First-principles data

Crystal & Symmetry & System & Method & Volume [Å³/atom] \\
\hline
Sc2CAs & P63/mmc & - & r2SCAN meta-GGA & 16.3 \\
Cs3Pb2I5Br2 & I4/mmm & - & r2SCAN+rVV10 & 49.4 \\
BaCaTi2O6 & Amm2 & - & r2SCAN meta-GGA & 12.7 \\
MnRh2WO8 & Cmmm & (100)-plane biaxial strain: -1.2% & r2SCAN meta-GGA & 10.3 \\
L12 NbRu3 & - & - & DFT (PBEsol) & 14.3 \\
MnSn2I6 & C2/m & - & optB88-vdW & 35.9 \\
YCu2Sb2 & P4/nmm & - & r2SCAN meta-GGA & 21.0 \\
Pd5IrTe12 & C2/m & - & r2SCAN+rVV10 & 25.6 \\